Computed values

* Na3TbAc2S6 (C2/m): HSE06 (remark: 4f levels left out) calculated minimum direct band gap 3.54 eV, calculated fundamental gap including spin–orbit effects 3.39 eV, calculated minimum direct band gap with spin-orbit coupling 3.51 eV